DFT results

crystal  space group  system  theory  remark  result
LiPt8  I4/mmm  using the Pt8Cu cell parameters  hybrid DFT (HSE06)  -  DOS within ~0.2 eV of EF 0.620 states/eV per atom
Zr2SeTe3  P-3m1  sheet, 3 layers  MS-B86bl  -  DOS within ~0.2 eV of EF 0.176 states/eV per atom
ZrTa3C4  C2/m  +1.6% uniaxial strain along [100], other dimensions held  DFT (PBEsol)  -  DOS within ~0.2 eV of EF 0.298 states/eV per atom; E(ε) − E(0) 4.853 meV/atom; uniaxial normal stress (compression negative) 8.653 GPa
MnMg3N2O  P4/mmm  -  DFT (PBEsol)  -  DOS within ~0.2 eV of EF 0.278 states/eV per atom; spin polarisation near the Fermi level 37.30 %; Hill shear modulus 94.70 GPa; E_Hill 228.1 GPa; single-crystal elastic constant C11 241.5 GPa; single-crystal elastic constant C12 50.78 GPa
IrV7  Im-3m  -  PBEsol+SOC  -  DOS within ~0.2 eV of EF 1.212 states/eV per atom
Al2Fe7  P-3m1  -  WC  -  DOS within ~0.2 eV of EF 0.899 states/eV per atom; spin polarisation near the Fermi level -16.27 %; largest single-site spin moment (m_max) 2.266 μ_B
alpha-MoB  -  -  HSE12  -  DOS within ~0.2 eV of EF 0.240 states/eV per atom
Cu5Ta  P-62m  -  TM  -  DOS within ~0.2 eV of EF 0.443 states/eV per atom
BiInBa2P  P21/m  under an applied pressure of 0.5 GPa  PBEsol+D3(BJ)  -  DOS within ~0.2 eV of EF 0.457 states/eV per atom
Zr3SeTe5  P3m1  ε_biax = -1.6% in the (0001) plane  rVV10  -  DOS within ~0.2 eV of EF 0.317 states/eV per atom; E(ε) − E(0) 4.020 meV/atom; avg. in-plane stress (+ = tension) -1.195 GPa
YRh2PtB  P4/mmm  -  hybrid DFT (HSE06)  -  DOS within ~0.2 eV of EF 0.039 states/eV per atom
Ta2Hf2CN3  Cmmm  using the Hf2Zr2CN3 cell parameters  hybrid DFT (HSE06)  -  DOS within ~0.2 eV of EF 0.273 states/eV per atom
ZnRh6Ir  P4/mmm  -  TM  doubtful: the average over energy may be far from the value at the Fermi level itself, and can even change the other way  DOS within ~0.2 eV of EF 0.950 states/eV per atom
Ni8W  I4/mmm  -  r2SCAN+rVV10  -  DOS within ~0.2 eV of EF 1.168 states/eV per atom
SnPd6La2  P-3m1  -  DFT (PBEsol)  -  DOS within ~0.2 eV of EF 0.540 states/eV per atom
BiAuPtBaSb  P21/m  (010)-oriented surface, 4.8-Å-thick slab  DFT (r2SCAN)  -  DOS within ~0.2 eV of EF 0.453 states/eV per atom
CrB-type NiB  -  -  rSCAN  -  DOS within ~0.2 eV of EF 0.272 states/eV per atom; mean Fermi velocity ⟨vF⟩ 4.802 10⁵ m/s
Al2ZrHf  Amm2  -  DFT (r2SCAN)  -  DOS within ~0.2 eV of EF 0.569 states/eV per atom; mean Fermi velocity ⟨vF⟩ 4.863 10⁵ m/s; polarization-averaged intraband plasma energy 4.675 eV; (ρλ)_avg over directions 12.60 10⁻¹⁶ Ω m²
Ir2PuSi2  P4/nmm  -  optB86b-vdW  not the ground state  DOS within ~0.2 eV of EF 1.974 states/eV per atom; spin polarisation near the Fermi level 75.96 %; largest single-site spin moment (m_max) 4.886 μ_B
PtAg  P4/nmm  -  HSE12  -  DOS within ~0.2 eV of EF 0.358 states/eV per atom; mean Fermi velocity ⟨vF⟩ 9.504 10⁵ m/s
SnNi2Nb  Fm-3m  (110)-oriented surface, 13.0-Å-thick slab  DFT (r2SCAN)  -  DOS within ~0.2 eV of EF 0.543 states/eV per atom
InTeS  Cmcm  under an applied pressure of 4.5 GPa  TM  -  DOS within ~0.2 eV of EF 0.198 states/eV per atom
SnVS2Se2  P-3m1  -  DFT (r2SCAN)  -  DOS within ~0.2 eV of EF 0.279 states/eV per atom; spin polarisation near the Fermi level 84.94 %; largest single-site spin moment (m_max) 1.376 μ_B
Pd7Mn  Fm-3m  -  DFT (LDA)  not the ground state  DOS within ~0.2 eV of EF 1.412 states/eV per atom; largest single-site spin moment (m_max) 3.823 μ_B